Task: estimate the r2SCAN result for Cs2H2P2O7 [C2/c].
Answer: density of states effective mass for electrons 0.47 m₀, effective density of states for electrons at T = 300 K 8.2e+18 cm⁻³, energy of the next conduction band above the lowest one 1.08 eV, m_h* 13 m₀, density of states effective mass of holes 14 m₀ and valence-band effective DOS at 300 K 1.3e+21 cm⁻³

Q: What does r2SCAN+rVV10 give for Cs4AsH [C2/c]?
A: The density of states effective mass for electrons is 0.42 m₀, the effective density of states for electrons at T = 300 K is 6.9e+18 cm⁻³, the energy of the next conduction band above the lowest one is 0.46 eV, the m_h* is 3.5 m₀, the density of states effective mass of holes is 5.5 m₀ and the valence-band effective DOS at 300 K is 3.3e+20 cm⁻³.

Q: What does r2SCAN give for CsTcF5 [Pmc2_1]?
A: The density of states effective mass for electrons is 19 m₀, the effective density of states for electrons at T = 300 K is 2e+21 cm⁻³, the spacing of the two lowest conduction bands in the spin channel of the CBM is 0.06 eV, the density of states effective mass of holes is 41 m₀, the valence-band effective DOS at 300 K is 6.6e+21 cm⁻³ and the spacing between the uppermost valence band and the next one of like spin is 0.00 eV.

Q: What does r2SCAN+rVV10 give for HfTi2S6 [P-31m]?
A: The density of states effective mass for electrons is 2.1 m₀, the effective density of states for electrons at T = 300 K is 7.7e+19 cm⁻³, the energy of the next conduction band above the lowest one is 0.22 eV, the m_h* is 0.56 m₀, the density of states effective mass of holes is 2.9 m₀ and the valence-band effective DOS at 300 K is 1.2e+20 cm⁻³.

Q: What does r2SCAN give for La3O3(AsO4) [C2/m]?
A: The density of states effective mass for electrons is 0.66 m₀, the effective density of states for electrons at T = 300 K is 1.3e+19 cm⁻³, the energy of the next conduction band above the lowest one is 0.55 eV, the m_h* is 6.2 m₀, the density of states effective mass of holes is 9.4 m₀ and the valence-band effective DOS at 300 K is 7.2e+20 cm⁻³.

Task: estimate the r2SCAN+rVV10 result for NaSrTaS4 [P2_1/m].
Answer: density of states effective mass for electrons 1.4 m₀, effective density of states for electrons at T = 300 K 4.3e+19 cm⁻³, energy of the next conduction band above the lowest one 0.26 eV, m_h* 1.6 m₀, density of states effective mass of holes 3.0 m₀ and valence-band effective DOS at 300 K 1.3e+20 cm⁻³

Q: What does r2SCAN give for Rb2Hf(PO4)2 [P-3]?
A: The density of states effective mass for electrons is 0.60 m₀, the effective density of states for electrons at T = 300 K is 1.2e+19 cm⁻³, the energy of the next conduction band above the lowest one is 0.33 eV, the m_h* is 16 m₀, the density of states effective mass of holes is 20 m₀ and the valence-band effective DOS at 300 K is 2.2e+21 cm⁻³.

Task: estimate the r2SCAN+rVV10 result for Rb6ZnS4 [P63mc].
Answer: density of states effective mass for electrons 0.41 m₀, effective density of states for electrons at T = 300 K 6.6e+18 cm⁻³, energy of the next conduction band above the lowest one 1.16 eV, m_h* 7.3 m₀, density of states effective mass of holes 9.4 m₀ and valence-band effective DOS at 300 K 7.2e+20 cm⁻³

Q: What does r2SCAN give for RbPmMo2O8 [P-3m1]?
A: The density of states effective mass for electrons is 2.8 m₀, the effective density of states for electrons at T = 300 K is 1.2e+20 cm⁻³, the energy of the next conduction band above the lowest one is 0.00 eV, the m_h* is 4.7 m₀, the density of states effective mass of holes is 11 m₀ and the valence-band effective DOS at 300 K is 9.7e+20 cm⁻³.

Task: estimate the r2SCAN+U result for V3O5 [P2/c].
Answer: density of states effective mass for electrons 7.9 m₀, effective density of states for electrons at T = 300 K 5.6e+20 cm⁻³, spacing of the two lowest conduction bands in the spin channel of the CBM 0.00 eV, absolute energy difference between the majority- and minority-spin conduction band edges 0.82 eV, m_h* 3.3 m₀ and density of states effective mass of holes 2.7 m₀

Q: What does r2SCAN+rVV10 give for Nb3SI6Br [P3m1]?
A: The density of states effective mass for electrons is 1.3 m₀, the effective density of states for electrons at T = 300 K is 3.6e+19 cm⁻³, the energy of the next conduction band above the lowest one is 0.89 eV, the m_h* is 4.7 m₀, the density of states effective mass of holes is 7.2 m₀ and the valence-band effective DOS at 300 K is 4.9e+20 cm⁻³.

Q: What does r2SCAN give for CaSeO3 [Pnma]?
A: The density of states effective mass for electrons is 4.1 m₀, the effective density of states for electrons at T = 300 K is 2.1e+20 cm⁻³, the energy of the next conduction band above the lowest one is 0.00 eV, the m_h* is 1.9 m₀, the density of states effective mass of holes is 2.2 m₀ and the valence-band effective DOS at 300 K is 8.2e+19 cm⁻³.